Computed values

Within r2SCAN-L, TaPt₃ (#221) is found to have a unit cell volume of 63.90 Å³ and a number of formula units Z of 1.
β-Li₃PO₄ was studied in PBE, where its unit cell volume equals 161.7 Å³ and its number of formula units Z equals 2.